Computed values

At the DFT-LDA level, BrILi₂ in P4/mmm (remark: doubtful: the cell and its end members may not have kept one structure) shows a mixing energy relative to LiBr and LiI in the Fm3̄m structure of 28.51 meV/atom.